First-principles data

We ran DFT-HSE06 on hübnerite (manganese tungstate) and found that its conventional cell volume (Z = 2) is 139.1 Å³.
When the rubidium lead thulium chloride RbPbTmCl$_6$ (space group P312) is calculated with r2SCAN+rVV10, the volume of the unit cell (Z = 1) is 299.3 Å³ and the volume per atom is 33.26 Å³.
When the rubidium silver oxide Rb$_3$AgO (space group P6$_3$/mmc) is calculated with DFT-HSE06, the unit-cell volume is 398.0 Å³ and the number of atoms in the cell is 10.
We ran DFT (LDA) on B$_2$AsSb (space group P-4m2) and found that its unit cell volume is 60.96 Å³, its number of formula units Z is 1 and its volume per atom is 15.24 Å³.
We ran DFT-PBEsol on Hf$_2$Zr$_2$SiGe$_3$O$_{16}$ (space group P-4m2) and found that its unit cell volume (24 atoms) is 274.0 Å³.
We ran PET-MAD-S 1.6 (machine-learned potential) on β-silicon nitride (space group P6$_3$/m) and found that its volume of the unit cell is 145.5 Å³ and its number of formula units Z is 2.
When vacancy-ordered double perovskite rubidium hexachlorostannate is calculated with MACE-MPA-0 (machine-learned potential), the unit cell volume (36 atoms) is 1135 Å³.
We ran DFT-PBEsol on mercury telluride (space group C222) and found that its conventional cell volume (Z = 6) is 367.8 Å³ and its volume per atom is 30.65 Å³.
We ran DFT-PBEsol on monoclinic nickel diphosphide (space group C2/c) and found that its conventional cell volume (Z = 4) is 170.5 Å³ and its volume per atom is 14.21 Å³.
When barium tetragermanate (space group P321) is calculated with MACE-MPA-0 (machine-learned potential), the cell volume V (42 atoms) is 580.7 Å³.
When V$_4$MnB$_2$P (space group I4/mcm) is calculated with DFT-r2SCAN, the conventional cell volume is 337.3 Å³ and the number of atoms in the cell is 32.
We ran EAM (force field) on intermetallic NiCuAl$_3$ (space group P3m1) and found that its cell volume V (Z = 1) is 79.31 Å³.
We ran PET-OMAD-S (machine-learned potential) on SiGe (space group R-3m) and found that its unit-cell volume (hexagonal axes) is 254.7 Å³, its number of atoms in the cell is 12 and its volume per atom is 21.22 Å³.
We ran DFT-PBEsol on calcium carbide-III and found that its volume of the unit cell is 188.4 Å³ and its number of formula units Z is 4.
We ran DFT-r2SCAN on intermetallic SrNiGa$_2$ (space group Cmcm) and found that its conventional cell volume (Z = 4) is 321.0 Å³ and its volume per atom is 20.06 Å³.
When the indium aluminum oxide InAlO$_3$ (space group R-3) is calculated with WC, the volume of the unit cell (hexagonal axes, Z = 6) is 322.1 Å³.
When GdAl23GeSi5O48 (space group Pm) is calculated with DFT-r2SCAN, the unit cell volume (Z = 1) is 752.7 Å³.
When intermetallic PtAl$_4$ (space group I4/mmm) is calculated with DFT-r2SCAN, the unit cell volume is 153.8 Å³ and the number of atoms in the cell is 10.
When intermetallic TaW$_3$ (space group Cmmm) is calculated with DFT (LDA), the unit-cell volume (Z = 2) is 125.8 Å³.
We ran SevenNet-l3i5 (machine-learned potential) on monoclinic PbZnPt$_{3}$Sb (space group Cm, monoclinic) and found that its unit cell volume is 980.8 Å³ and its number of atoms in the cell is 48.
When wurtzite CdTe (space group P63mc) is calculated with DFT-r2SCAN, the unit cell volume (4 atoms) is 141.2 Å³ and the volume per atom is 35.29 Å³.
When the silver manganese chloride Ag$_2$MnCl$_6$ (space group R-3) is calculated with r2SCAN+U+rVV10, the unit-cell volume (hexagonal axes, 27 atoms) is 586.2 Å³.
When the strontium iridium copper germanide Sr$_2$Ir$_3$CuGe$_4$ (space group P-4m2) is calculated with DFT-r2SCAN, the volume of the unit cell is 188.6 Å³, the number of formula units Z is 1 and the volume per atom is 18.86 Å³.
We ran WC on intermetallic SrLaAu$_2$Sn$_2$ (space group C2/m) and found that its unit cell volume (12 atoms) is 315.5 Å³ and its volume per atom is 26.29 Å³.